Task: estimate the r2SCAN result for Pd4CuIn3 (P4/mmm).
Answer: shear modulus 33.2 GPa, Young's modulus 92.5 GPa, Poisson's ratio σ 0.39, ρ 10.6 g/cm3, bulk modulus of elasticity 142 GPa and A_U 5.3

Task: estimate the r2SCAN result for Hf(AsO4)F (C2/m) (at a temperature of 300 K).
Answer: lattice thermal conductivity along the a axis 5.0 W/m-K, phonon thermal conductivity along b 4.6 W/m-K and LTC along the c-axis 4.4 W/m-K

Q: What does vdW-DF2 give for the B4PAsSb2(11-20) surface (R3m) (film thickness 7.0 Å) (remark: doubtful: it includes the strain energy of another functional's geometry)?
A: The surface energy γ is 0.85 J m-2.

Task: estimate the r2SCAN result for the NdNiSn(101) surface (Pnma) (ISPIN = 1).
Answer: E_vac − E_F 2.86 eV

Q: What does r²SCAN+rVV10 give for a small electron polaron in CsDyS4 (P4/nbm)?
A: The energy gain upon self-trapping is 0.57 eV, the level position below the CBM is 1.68 eV and the structural distortion energy ΔE_dist is 1.11 eV.

Task: estimate the r²SCAN+U on a learned potential's paths result for V_O migration in PdCrO2 (R-3m) (path: the easiest).
Answer: activation barrier for hopping 3.46 eV

Q: What does SCAN give for α-manganese molybdate?
A: The Mn spin magnetic moment m_s is 4.06 Bohr magnetons.

Q: What does r²SCAN with spin–orbit coupling give for AgAsTeO6 (P-31c) (remark: The undoped crystal's own electrons and holes change the coefficient by 10 μV/K or more up to 10¹⁸ per cm³ at 600 K and up to 10¹⁹ at 900 K, and the second set's often at heavier doping and lower temperature too. Those values, of which some even have their sign reversed, hang on the gap, and on giving electrons and holes the same relaxation time. r2SCAN usually makes a gap too narrow. HSE06 gives these bands a gap of 2.06 eV)?
A: The undoped a-axis Seebeck coefficient at 600 K is -514 μV K⁻¹, the undoped a-axis Seebeck coefficient at 900 K is -362 μV K⁻¹, the Seebeck tensor component S_cc at 600 K without doping is -255 μV K⁻¹ and the Seebeck tensor component S_cc at 900 K without doping is -194 μV K⁻¹.

Task: estimate the r2SCAN result for Eu2NiPdGa4 (Amm2).
Answer: magnetic moment 1.77 μB per atom

Task: estimate the r²SCAN with HSE06 band edges result for vanadium on the Tm site in RbTmO2 (R-3m) (at the chemical potential limit most favorable to the defect).
Answer: formation energy ΔE_f with the Fermi level at the center of the bandgap 2.01 eV

Task: estimate the r²SCAN+rVV10 result for PNF2 (Cmc21).
Answer: ρ 2.61 g/cm3, energy relative to competing phases -82 meV/atom and cohesive energy 4.49 eV per atom
Measurements on PNF2 (monoclinic, high-temperature form, P21/c) find a density of 2.2 g/cm³ (pycnometry).

Task: estimate the r2SCAN result for Y2GeMoO8 (I-4).
Answer: elastic stiffness constant C16 -46.2 GPa

Q: What does r2SCAN give for the manganese(110) surface (P4132) (a half-occupied layer of Mn termination above Mn)?
A: The E_vac − E_F is 3.85 eV.
In experiments on Mn (bcc), the work function is 4.1 eV.

Task: estimate the r²SCAN+rVV10 result for cubic Ni3Ge (100) on a D8m W5Si3 (100) substrate.
Answer: work of separation (WoS) 5.14 J m-2, minimum atom–atom distance between film and substrate 2.17 angstrom and work function difference (Ni3Ge minus W5Si3) 0.673 eV

Task: estimate the r²SCAN+rVV10 result for cubic cesium silver antimony chloride.
Answer: ρ 3.93 g/cm3, energy relative to competing phases -14 meV/atom and cohesive energy 3.13 eV per atom

Q: What does r²SCAN+rVV10 give for γ-Sr2GeSe4?
A: The maximum directional lattice thermal conductivity at room temperature from the Boltzmann transport equation with r2SCAN is 0.64 W/m-K.